First-principles data

crystal	symmetry	theory	result
monoclinic Ag2Au	C2/m, #12	HSE06	unit-cell volume 105.6 Å³; number of formula units Z 2
hexagonal CoTi6S2	P-62m, #189	PBEsol	unit cell volume (9 atoms) 125.8 Å³